Simulation summary

We ran r2SCAN+rVV10 on triclinic C$_{26}$H$_{16}$N$_6$ in P-1, triclinic and found that its C24 is -3.2 GPa, its C25 is -2.4 GPa, its C26 is 2.9 GPa, its C34 is -2.6 GPa, its C35 is 1.6 GPa and its C36 is 1.6 GPa.
We ran DFT (r2SCAN) on orthorhombic In2 La5 Sn2 in Cmce, orthorhombic and found that its indium site moment is 0.07 μB.